Calculated properties

According to DFT (LDA), Cs2Pd2PtSe4 [Fmmm] has a unit cell volume of 966.1 Å³ and a number of atoms in the cell of 36.
At the DFT-r2SCAN level, AlInS3 [P61] shows a unit cell volume (30 atoms) of 714.9 Å³.
According to PET-MAD-S 1.6 (machine-learned potential), Pb3Te5Zn2 [R-3m] has a conventional cell volume (hexagonal axes, 30 atoms) of 899.4 Å³.
At the SevenNet-0 (machine-learned potential) level, Tl2Se [P-3m1] (remark: doubtful: it relaxed to a cell whose proportions differ from the given one's by over 8%) shows a cell volume (Z = 1) of 111.3 Å³.
According to DFT-PBE, B4Ho4Ni13 [Cmmm] has a unit cell volume (42 atoms) of 558.6 Å³.
At the DFT-PBEsol level, BaCaSe2 [R-3m] shows a unit cell volume (hexagonal axes) of 360.2 Å³ and a number of formula units Z of 3.
At the DFT-PBEsol level, Pb2SeSn2Te3 [Cmmm] shows a unit-cell volume of 497.2 Å³, a number of formula units Z of 2 and a volume per atom of 31.08 Å³.
According to DFT-r2SCAN, Ba2IrSn4Zn3 [P-4m2] has a unit cell volume of 250.4 Å³ and a number of formula units Z of 1.
According to PET-OMAD-S+D3(BJ) (machine-learned potential), Mo2S8Zr [P-3m1] has a cell volume of 254.3 Å³ and a number of formula units Z of 1.
According to r²SCAN+rVV10, Cs2PdCl6 (cesium hexachloropalladate) [Fm-3m] has a volume of the unit cell of 1035 Å³ and a number of formula units Z of 4.
According to mBEEF, Mo3Nb2Ti [Cmmm] has a unit-cell volume (12 atoms) of 192.3 Å³.
At the PET-OMat-S (machine-learned potential) level, GeSb2Se2Te2 [R-3m] shows a conventional cell volume (hexagonal axes) of 576.1 Å³, a number of atoms in the cell of 21 and a volume per atom of 27.44 Å³.
At the DFT-r2SCAN level, Li9MgNa2O36SiV11 [P1] shows a unit cell volume (60 atoms) of 725.4 Å³.
According to PET-OMAD-S (machine-learned potential), AlGa2InS6 [R3] has a unit-cell volume (hexagonal axes) of 562.0 Å³ and a number of formula units Z of 3.
At the DFT-PBE level, NbCu [R-3m] shows a volume of the conventional unit cell (hexagonal axes) of 92.43 Å³ and a number of atoms in the cell of 6.
According to vdW-DF2, Br4CrFe [Cm] has a unit-cell volume (12 atoms) of 339.4 Å³.